Simulation summary

According to r2SCAN+rVV10, AuAgS [P21/m, no. 11] has an energy above hull of 69 meV/atom, a cohesive energy of 3.40 eV/atom, a density of 8.52 g/cm³ and a formation energy with spin-orbit coupling of -0.035 eV/atom. Experiment gives AuAgS (petrovskaite) a density of 9.44 g/cm³ (X-ray density).
According to r2SCAN+rVV10, HgTlCsCl6 [P312, no. 149] has an energy above hull of 48 meV/atom, a cohesive energy of 2.53 eV/atom, a density of 4.04 g/cm³ and a formation energy with spin-orbit coupling of -1.212 eV/atom.
At the r²SCAN level, antiperovskite Mg3AsN [Pm-3m] shows an energy above hull of 0.0 meV/atom, a cohesive energy of 3.45 eV/atom and a density of 3.62 g/cm³.
According to r2SCAN+rVV10, C4H10ClNO3 [P21] has an energy above hull of 181 meV/atom, a cohesive energy of 4.17 eV/atom and a density of 1.38 g/cm³.